Computed values

orthorhombic AsP2Pd3Sr2 in Immm by r²SCAN → elastic shear modulus 44.7 GPa, Young's modulus 116 GPa, Poisson ratio 0.30, volumetric mass density 6.63 g/cm^3, incompressibility K 92.9 GPa, universal anisotropy 0.10
monoclinic AgGa5Te8 in C2 by r²SCAN+rVV10 → elastic shear modulus 19.8 GPa, Young's modulus 50.0 GPa, Poisson ratio 0.27, volumetric mass density 5.71 g/cm^3, incompressibility K 35.5 GPa, universal anisotropy 0.72
hexagonal RhS6Ta3 in P6322 by r²SCAN → elastic shear modulus 76.0 GPa, Young's modulus 185 GPa, Poisson ratio 0.22, volumetric mass density 8.03 g/cm^3, incompressibility K 108 GPa, universal anisotropy 0.10
YAgSn in P-62m by r²SCAN → elastic shear modulus 43.5 GPa, Young's modulus 110 GPa, Poisson ratio 0.27, volumetric mass density 7.40 g/cm^3, incompressibility K 78.0 GPa, universal anisotropy 0.28